{"formula": "monoclinic Pr4BBr5", "sg": "C2/m", "xc": "r²SCAN+rVV10", "unit-cell volume (20 atoms) [Å³]": 609.4}
{"formula": "AlP5N6", "sg": "P-6m2", "xc": "LDA", "conventional cell volume (Z = 1) [Å³]": 149.7, "volume per atom [Å³]": 12.47}
{"formula": "trigonal TiO2", "sg": "P3121", "xc": "PBE", "volume of the conventional unit cell [Å³]": 180.1, "number of formula units Z": 3}
{"formula": "Au3Hg2In3Te8", "sg": "P-4", "xc": "PBEsol", "cell volume V (16 atoms) [Å³]": 529.5}
{"formula": "cubic Co2WAl", "sg": "Fm-3m", "xc": "r²SCAN", "conventional cell volume (16 atoms) [Å³]": 201.4}
{"formula": "monoclinic CaMgLa4Se2S4", "sg": "Pm", "xc": "PBEsol", "unit-cell volume [Å³]": 287.9, "number of atoms in the cell": 12}
{"formula": "cubic K2Ba2Pt3", "sg": "I213", "xc": "r²SCAN", "volume of the conventional unit cell (Z = 4) [Å³]": 858.2}
{"formula": "AsS2", "sg": "Pa-3", "xc": "rev-vdW-DF2", "unit cell volume (12 atoms) [Å³]": 234.4, "volume per atom [Å³]": 19.53}
{"formula": "triclinic NaGaGeSeS3", "sg": "P1", "xc": "r²SCAN", "unit cell volume (Z = 1) [Å³]": 175.7}
{"formula": "tetragonal CuAl4Si", "sg": "I41/amd", "xc": "SevenNet-0 (machine-learned potential)", "unit cell volume (Z = 4) [Å³]": 405.5, "volume per atom [Å³]": 16.90}
{"formula": "Zr3Al3C", "sg": "Fd-3m", "xc": "r²SCAN", "unit cell volume (112 atoms) [Å³]": 1903, "volume per atom [Å³]": 16.99}
{"formula": "wurtzite BN", "xc": "r²SCAN", "unit-cell volume [Å³]": 23.58, "number of formula units Z": 2, "volume per atom [Å³]": 5.895}